r2SCAN gives RuCuZn6 (Cmmm) a reflection dip wavelength λ_dip of 520 nm and a R_min at the reflectivity dip of 47 %.